Computed values

NbPt₄Pd₂ [C2/m, monoclinic] | r2SCAN | shortest distance between two atoms 2.732 Å